TaIrCu (space group Imm2)
functional: hybrid DFT (HSE06)
unit cell volume (6 atoms): 87.21 Å³

LiGaSe2 (space group Pmc21)
functional: rev-vdW-DF2
unit cell volume: 187.7 Å³
number of atoms in the cell: 8

Ru$_{2}$Mg (space group No. 227)
functional: DFT (PBEsol)
unit cell volume: 374.0 Å³
number of atoms in the cell: 24

Pd8Si (space group I4/mmm)
functional: PET-MAD-S 1.6 (machine-learned potential)
unit cell volume (Z = 2): 261.9 Å³

ReTa$_{3}$C$_{2}$ (space group No. 99)
functional: DFT (r2SCAN)
unit cell volume: 78.36 Å³
number of formula units Z: 1

delta-ZrH$_{2}$
functional: DFT (PBE)
unit cell volume (12 atoms): 110.3 Å³

AlPtMo$_{3}$Nb$_{3}$ (space group No. 25)
functional: DFT-LDA
unit cell volume: 125.6 Å³
number of formula units Z: 1

InAl$_{3}$P$_{4}$ (space group No. 215)
functional: GFN1-xTB (tight binding)
unit cell volume (8 atoms): 181.1 Å³

AlInPSb (space group No. 156)
functional: DFT (PBEsol)
unit cell volume: 108.8 Å³
number of formula units Z: 1
volume per atom: 27.21 Å³

Ni$_{12}$Hf$_{2}$Si$_{7}$ (space group No. 147)
functional: DFT (r2SCAN)
unit cell volume: 254.5 Å³
number of atoms in the cell: 21
volume per atom: 12.12 Å³

Pb$_{2}$ZrSrO$_{7}$ (space group No. 5)
functional: SevenNet-l3i5 (machine-learned potential)
unit cell volume (22 atoms): 322.8 Å³
volume per atom: 14.67 Å³

La5PdGe2 (space group Pbam)
functional: DFT (r2SCAN)
unit cell volume (16 atoms): 475.2 Å³

CdHg$_{4}$Se$_{4}$Te (space group No. 44)
functional: DFT (r2SCAN)
unit cell volume (20 atoms): 612.0 Å³
volume per atom: 30.60 Å³

Na4U3OsN8 (space group R-3m)
functional: DFT (r2SCAN)
unit cell volume (hexagonal axes, Z = 3): 656.6 Å³
volume per atom: 13.68 Å³

CsH$_{4}$BO$_{4}$ (space group No. 5)
functional: r²SCAN+rVV10
unit cell volume (20 atoms): 227.8 Å³

Tm$_{2}$S$_{3}$ (space group No. 182)
functional: DFT (r2SCAN)
unit cell volume: 240.8 Å³
number of atoms in the cell: 10